DFT results

crystal & space group & case & functional & remark & result & experiment \\
\hline
V$_3$CP & Cmcm, No. 63 & - & r2SCAN & - & percent change in lattice parameter a per 1% change in volume 0.32; Δb/b (%) per 1% ΔV/V 0.49; per cent change in c-axis length for a unit-cell volume change of 1 per cent 0.19 & - \\
Nb5MoCN5 & P3m1 & - & PET-OMat-S (machine-learned potential) & - & C$_{44}$ 172.2 GPa; Poisson's ratio ν$_H$ in the Hill approximation 0.248; longitudinal wave velocity of the polycrystalline aggregate 8.337 km s⁻¹; transverse acoustic velocity v$_T$ in polycrystalline form 4.823 km s⁻¹; θ$_D$^el 715.5 K & - \\
C5H11NNiO7S & P21 & - & r2SCAN+rVV10 & - & N-site V$_{zz}$ -7.92 ×10²¹ V/m²; electric field gradient asymmetry η at the nitrogen nucleus 0.49; N quadrupolar coupling magnitude 3.91 MHz; highest-frequency N NQR line 3.42 MHz; Ni-site V$_{zz}$ 1.81 ×10²¹ V/m²; electric field gradient asymmetry η at the nickel nucleus 0.75 & - \\
geikielite (magnesium titanium trioxide) & R-3, No. 148 & temperature: 300, grain: 20 & PBEsol & - & largest eigenvalue of the κ$_l$ tensor at 300 K (Peierls–Boltzmann equation, DFT-PBEsol) 11.29 W/(m K); average κ$_L$ at 300 K without isotope scattering (PBEsol, phonon BTE) 11.04 W/(m K); relative contribution of four-phonon processes to the scattering of heat-carrying modes at 300 K, from the Boltzmann transport equation with the PBEsol functional 5.0 %; PBEsol BTE phonon MFP at 50% thermal conductivity accumulation at 300 K 43.7 nm; PBEsol lattice thermal conductivity κ$_a$ at T = 300 K from the Peierls–Boltzmann equation 11.29 W/(m K); κ$_{ph}$,b (300 K, PBEsol BTE) 11.29 W/(m K) & thermal conductivity = 6.7 W/(m K) (ceramic, 298 K, 1.7% porosity) \\
CdMgGe$_2$As$_4$ & I-4, No. 82 & - & PET-OMat-S (machine-learned potential) & without LO-TO splitting & highest Γ-point phonon frequency 278 cm-1 & - \\
Zr6CrTe2 & P-62m & - & r2SCAN & - & net spin moment 0.00 μB/atom & - \\
indium titanate & Pnma, No. 62 & - & r2SCAN & - & elastic stiffness C44 82.5 GPa; elastic stiffness C55 80.8 GPa; elastic stiffness C66 89.3 GPa & - \\
calcium bismuth indium oxide (CaBiIn$_2$O$_6$) & R3, No. 146 & - & r2SCAN & - & DOS effective mass m$_d$* of the conduction band 0.60 m_0; effective conduction band density of states (300 K) 1.2e+19 cm⁻³; spacing of the two lowest conduction bands in the spin channel of the CBM 3.11 eV; effective mass of holes 11 m_0; valence band DOS mass 19 m_0; valence-band effective DOS at 300 K 2.1e+21 cm⁻³ & - \\
strontium zirconium fluoride (Sr$_3$ZrF$_{10}$) & Cmcm, No. 63 & - & r2SCAN & - & ΔE(VB1–VB2) 0.05 eV & - \\
C2/m As2Te3(201) on Immm K2PtS2(011), fit 2 & - & - & r2SCAN+rVV10 with HSE06 band edges & - & valence band offset E$_v$(As$_2$Te$_3$) − E$_v$(K$_2$PtS$_2$) -0.170 eV; conduction band offset E$_c$(As$_2$Te$_3$) − E$_c$(K$_2$PtS$_2$) -1.91 eV & - \\
MgBa$_3$Sb$_2$O$_9$ & P-3m1, No. 164 & T = 600 K & r2SCAN & - & ω at 50% κ$_{ph}$ accumulation 61 cm-1; ω at 90% κ$_{ph}$ accumulation 208 cm-1 & - \\
CaAtF & P4/nmm, No. 129 & - & r2SCAN+rVV10 & - & Ca–F nearest-neighbor distance 2.36 angstrom; Ca–At nearest-neighbor distance 3.36 angstrom & - \\
lanthanum iridium gallium germanide (La$_2$Ir$_4$GaGe$_3$) & P-4m2, No. 115 & - & r2SCAN & - & La 5d PDOS at E$_F$ (states/eV/La atom) 0.76; La 4f PDOS at E$_F$ (states/eV/La atom) 0.10; Ir 5d PDOS at E$_F$ (states/eV/Ir atom) 0.49; Ga 4s PDOS at E$_F$ (states/eV/Ga atom) 0.045; Ga 4p PDOS at E$_F$ (states/eV/Ga atom) 0.53; Ge 4s PDOS at E$_F$ (states/eV/Ge atom) 0.042 & - \\
Ga$_2$InAlN$_2$As$_2$ & Pm, No. 6 & - & r2SCAN & - & lowest zone-center optical phonon frequency (negative if imaginary) 78.49 cm-1 & - \\
Pb$_{14.4}$Nb$_{12.2}$Bi$_{11.4}$O$_{62}$ glass & - & - & r2SCAN+rVV10 & a learned potential made the glass & mass density 6.98 g/cm3 & - \\
TlBiW2O8 & C2/c & - & r2SCAN & - & W-site V$_{zz}$ 29.0 ×10²¹ V/m²; electric field gradient asymmetry η at the tungsten nucleus 0.76 & - \\
Mg$_3$PdCu intermetallic & Cmcm, No. 63 & - & r2SCAN & - & real part of the relative permittivity at 633 nm -11; imaginary part of the relative permittivity at 633 nm 11 & - \\
scandium manganese iron carbide (ScMnFe$_2$C) & P4/mmm, No. 123 & - & r2SCAN+SOC & - & spin magnetization 1.34 T & - \\
scandium indium gallium nitride (ScInGa$_2$N$_4$) & C2/m, No. 12 & - & PBEsol & without LO-TO splitting & highest Γ-point phonon frequency 604 cm-1 & - \\
cesium sodium manganese iodide (Cs$_2$NaMnI$_6$) & P-3m1, No. 164 & - & HSE06 & - & maximum absolute local magnetic moment on Mn (atomic-sphere integration) 4.42 Bohr magnetons & - \\
C$_4$H$_4$CoN$_2$O$_6$V$_2$ & C2/c, No. 15 & - & r2SCAN+rVV10 & - & hole effective mass m$_h$* at 10° from [001] 3.7 m_0; m$_h$ at 10° to the (100) plane normal 13 m_0; m$_h$* (∥ b) 18 m_0 & - \\
Cs4CrSe4 & I-42m & on the lattice of Cs4CrTe4 & PBEsol & - & average nearest-neighbor distance ⟨d$_{NN}$⟩ 2.910 angstrom; mean distance between the Se site and its first-shell neighbors 2.333 angstrom & - \\
La2RhZnC & P4/mmm & - & HSE06 & - & bulk modulus K 90 GPa & - \\
iron palladium telluride (FePd$_6$Te) & P4/mmm, No. 123 & - & r2SCAN & - & Fe spin moment magnitude (with SOC) 3.60 Bohr magnetons; net μ$_{spin}$ (SOC) 4.46 μB per formula unit & - \\